{"compound": "TiRh5P", "space_group": "P4/mmm", "method": "DFT-r2SCAN", "PDOS(EF) of titanium 3d orbitals per eV per atom of Ti": 0.29, "PDOS(EF) of rhodium 4d orbitals per eV per atom of Rh": 0.54, "PDOS(EF) of phosphorus 3p orbitals per eV per atom of P": 0.13}
{"compound": "lithium uranyl phosphate", "space_group": "P-1", "method": "r2SCAN shifted to the HSE06 gap", "refractive index at 589 nm in a direction 46° from the a axis": 1.70, "refractive index at 589 nm in a direction 45° from the a axis": 1.74, "589 nm refractive index along an indicatrix axis inclined at 43° to b": 1.77}